## Ag2ZnSi2 [C2/m]
mBEEF results
unit cell volume (Z = 2): 176.6 Å³

## CsBaSr2Ge4 [Pmmn]
DFT (r2SCAN) results
unit cell volume (Z = 2): 533.8 Å³

## Y6MoSb2 [P-62m]
r2SCAN+rVV10 results
unit cell volume (Z = 1): 249.8 Å³

## ordered Cd0.5Hg0.5S [P21]
DFT (r2SCAN) results
unit cell volume (16 atoms): 411.5 Å³

## Y2Au2Bi [P4/mbm]
DFT (PBEsol) results
unit cell volume: 237.6 Å³
number of formula units Z: 2

## WO2Cl2 [Cc]
r2SCAN+rVV10 results
unit cell volume: 412.4 Å³
number of atoms in the cell: 20

## Pb4H8N2S2 [C2/c]
rVV10 results
unit cell volume (Z = 4): 1064 Å³
volume per atom: 16.62 Å³

## V2CSb [P63/mmc]
PET-MAD-S 1.6 (machine-learned potential) results
unit cell volume: 107.4 Å³
number of atoms in the cell: 8

## HfNb3C4 [Cmmm]
hybrid DFT (HSE06) results
unit cell volume: 181.6 Å³
number of atoms in the cell: 16
volume per atom: 11.35 Å³

## Mg13Sn3B7 [P-3]
DFT (r2SCAN) results
unit cell volume (46 atoms): 780.6 Å³

## ordered BaGa0.5Al0.5 [R3m]
DFT (PBEsol) results
unit cell volume (hexagonal axes): 460.3 Å³
number of atoms in the cell: 12

## Sc2Ru4GaAl [P4/mmm]
DFT (r2SCAN) results
unit cell volume (8 atoms): 118.2 Å³